Simulation summary

ZrTaSi2 [Pmmm] | PET-OMAD-S (machine-learned potential) | unit cell volume 65.77 Å³ | number of atoms in the cell 4
CdHgS2 [R3m] | DFT-PBEsol | unit cell volume (hexagonal axes) 600.8 Å³ | number of formula units Z 6
In2AlP2As [Imm2] | DFT-r2SCAN | unit cell volume 295.7 Å³ | number of formula units Z 2 | volume per atom 24.64 Å³
Na2TaVS4 [P-6] | MACE-MPA-0 (machine-learned potential) | unit cell volume 424.2 Å³ | number of atoms in the cell 24
Sn2Pb3Si3 [P3m1] | RPBE | unit cell volume (8 atoms) 266.2 Å³
NaLiZnO2 [P3m1] | DFT-PBEsol | unit cell volume 54.00 Å³ | number of formula units Z 1
Th2Ni5Ru3P [Amm2] | DFT-PBE | unit cell volume (22 atoms) 342.3 Å³
Ag (silver) | DFT-r2SCAN | unit cell volume (4 atoms) 69.24 Å³
HfZrCo2Ni2Si4 [C2/m] | WC | unit cell volume 266.4 Å³ | number of atoms in the cell 20
Li3LuBi2 [P-3m1] | DFT-r2SCAN | unit cell volume 132.2 Å³ | number of formula units Z 1 | volume per atom 22.03 Å³
Sn4TaGe3 [P3m1] | DFT-PBE | unit cell volume 243.6 Å³ | number of formula units Z 1
Zr5Ga [P4/mmm] | DFT-r2SCAN | unit cell volume (Z = 1) 131.4 Å³
Mg [I4/mmm] | DFT-PBEsol | unit cell volume (2 atoms) 44.95 Å³
Rb2TeO3 (rubidium tellurite) [P321] | DFT-r2SCAN | unit cell volume (Z = 2) 275.7 Å³
InB2Sb2As [Imm2] | PET-OMat-S (machine-learned potential) | unit cell volume 257.0 Å³ | number of formula units Z 2
RuNiAl [Cmcm] | MACE-MPA-0 (machine-learned potential) | unit cell volume (12 atoms) 155.0 Å³ | volume per atom 12.92 Å³